{"compound": "orthorhombic HfSi2 (010)/orthorhombic KCuO2 (010) stack", "method": "r2SCAN+rVV10", "minimum atom–atom distance between film and substrate [angstrom]": 1.73}
{"compound": "Fe5Co2 (21-37)", "space_group": "R-3m", "method": "r2SCAN meta-GGA", "E_surf [J m⁻²]": 2.86}